| Crystal | Space group | System | Functional | Work function [eV] |
|---|---|---|---|---|
| Zr3BiTe | P4/nmm | (001) surface | r²SCAN+rVV10 | 4.26 |